| Crystal | Symmetry | Theory | Result |
|---|---|---|---|
| Co3 Ni2 | R-3m | MACE-MPA-0 (machine-learned potential) | unit cell volume (hexagonal axes, Z = 3) 163.7 Å³ |
| MgCdHg2S4 | I-42m | HISS | volume of the conventional unit cell 392.7 Å³; number of atoms in the cell 16 |
| cubic perovskite SrFeO3 | Pm-3m | DFT-PBE | cell volume (Z = 1) 57.07 Å³ |
| Ca4 Co1 O5 | I4/m | r2SCAN+U+rVV10 | volume of the unit cell (Z = 2) 255.4 Å³ |
| Ir2Si3 | P63/mmc | PET-OMat-S (machine-learned potential) | unit cell volume 155.0 Å³; number of atoms in the cell 10 |
| Y2Ni4IrAs3 | P-4m2 | DFT (r2SCAN) | volume of the conventional unit cell 156.8 Å³; number of formula units Z 1; volume per atom 15.68 Å³ |
| infinite-layer SrCuO2 | P4/mmm | DFT (r2SCAN) | unit cell volume 52.94 Å³; number of atoms in the cell 4 |
| Mg4 Ni1 Tl1 | I422 | PET-OMat-S (machine-learned potential) | volume of the conventional unit cell (12 atoms) 246.0 Å³ |
| Ca1 S3 Zn2 | C2/m | PET-OMat-S (machine-learned potential) | unit-cell volume (Z = 4) 455.3 Å³ |
| C1 Sn2 Ti6 | Fm-3m | DFT (r2SCAN) | unit cell volume 586.1 Å³; number of formula units Z 4 |
| Li1 Mo2 Na3 Se8 W4 | P-1 | r2SCANh | volume of the unit cell 363.4 Å³; number of formula units Z 1 |
| Cl8 Fr1 Rb1 Tl2 | I-4 | r2SCAN+rVV10 | unit-cell volume (Z = 2) 821.0 Å³ |